- trigonal MgCd2Ag3 (P-3m1, No. 164): DFT (PBE) volume of the unit cell (Z = 1) 114.5 Å³, volume per atom 19.09 Å³
- galena (PbS) (Fm-3m): DFT (PBEsol) conventional cell volume 205.5 Å³, number of atoms in the cell 8, volume per atom 25.69 Å³
- monoclinic Ta5Nb4Ni28 (C2/m, No. 12): r2SCAN meta-GGA cell volume V 887.3 Å³, number of formula units Z 2
- SrCu (R-3m): PBEsol+D3(BJ) unit-cell volume (hexagonal axes, 12 atoms) 337.3 Å³
- rhombohedral Ga4N2PAs (R3m, No. 160): r2SCAN meta-GGA volume of the unit cell (hexagonal axes, 24 atoms) 387.9 Å³, volume per atom 16.16 Å³
- trigonal TlPbGaH6 (P3m1, No. 156): DFT-LDA volume of the unit cell (Z = 1) 112.3 Å³, volume per atom 12.48 Å³
- tetragonal V3PtGeSi3 (P4mm, No. 99): PET-MAD-S 1.6 (machine-learned potential) volume of the conventional unit cell 106.8 Å³, number of atoms in the cell 8
- tetragonal ZrMo4 (I4/m, No. 87): EAM (force field) unit-cell volume (Z = 2) 164.9 Å³
- monoclinic LiFe3O2F6 (P2_1/c, No. 14): PBE+U volume of the conventional unit cell 267.8 Å³, number of atoms in the cell 24
- tetragonal Y2MoO2 (I4/mmm, No. 139): DFT (PBEsol) unit cell volume 182.3 Å³, number of formula units Z 2
- vacancy-ordered double perovskite Cs2SnBr6 (Fm-3m): HSE06 hybrid DFT cell volume (36 atoms) 1387 Å³
- rhombohedral Sr2Sn3Bi3 (R-3m, No. 166): r2SCAN meta-GGA volume of the unit cell (hexagonal axes) 733.4 Å³, number of atoms in the cell 24
- rhombohedral Al3B2P3N2 (R3m, No. 160): DFT (PBEsol) cell volume (hexagonal axes, 30 atoms) 394.5 Å³, volume per atom 13.15 Å³
- hexagonal Sc5Pb3 (P6_3/mcm, No. 193): DFT (PBE) cell volume (16 atoms) 393.8 Å³
- trigonal In2Al4N3As3 (P3m1, No. 156): DFT-LDA unit cell volume 209.4 Å³, number of formula units Z 1
- trigonal PbCdTe2 (P3m1, No. 156): PET-OMAD-S+D3(BJ) (machine-learned potential) unit cell volume 152.8 Å³, number of formula units Z 1
- Y2AlInN4 (Cmmm): HSE06 hybrid DFT unit cell volume 205.5 Å³, number of formula units Z 2
- tetragonal ScInN2 (P4/mmm, No. 123): DFT (PBEsol) cell volume V 47.49 Å³, number of formula units Z 1
- MgAl2SiN4 (Pmn21): HSE06 hybrid DFT unit cell volume 167.5 Å³, number of atoms in the cell 16, volume per atom 10.47 Å³
- tetragonal K2AlF5 (P4/mmm, No. 123): r2SCAN+rVV10 volume of the unit cell (Z = 1) 125.2 Å³
- orthorhombic OsCl4 (Cmmm, No. 65): BEEF-vdW unit cell volume 265.8 Å³, number of formula units Z 2, volume per atom 26.58 Å³
- Ho(OH)S (P21/m): r2SCAN meta-GGA unit cell volume 121.4 Å³, number of formula units Z 2
- Cd2YBiO6 (R3): r2SCAN meta-GGA unit cell volume (hexagonal axes) 417.2 Å³, number of atoms in the cell 30
- hexagonal AuGa5 (P-62m, No. 189): HISS+SOC (remark: doubtful: it relaxed to a cell whose proportions differ from the given one's by over 8%) conventional cell volume 107.3 Å³, number of formula units Z 1
- hexagonal Rb2S2 (P-62m, No. 189): r2SCAN+rVV10 unit cell volume 406.2 Å³, number of formula units Z 3
- trigonal MgZn2S2Se (P3m1, No. 156): DFT (PBEsol) cell volume (Z = 1) 128.3 Å³
- monoclinic CaO6Br2 (C2/c, No. 15): DFT (PBEsol) conventional cell volume 535.5 Å³, number of formula units Z 4, volume per atom 14.88 Å³
- orthorhombic Ta3HfTi4Si8 (Pmm2, No. 25): PET-OMat-S (machine-learned potential) unit cell volume (Z = 1) 251.9 Å³
- FeRh4Ge3 (P4/mmm): r2SCAN meta-GGA conventional cell volume (Z = 1) 111.2 Å³
- HfSeS (P21/m): r2SCAN meta-GGA conventional cell volume (6 atoms) 152.0 Å³, volume per atom 25.33 Å³
- orthorhombic In4GaSb3P2 (Imm2, No. 44): PET-OMAD-S (machine-learned potential) volume of the conventional unit cell 584.4 Å³, number of formula units Z 2
- rhombohedral BaNiCu2 (R3m, No. 160): r2SCAN meta-GGA volume of the conventional unit cell (hexagonal axes) 246.0 Å³, number of formula units Z 3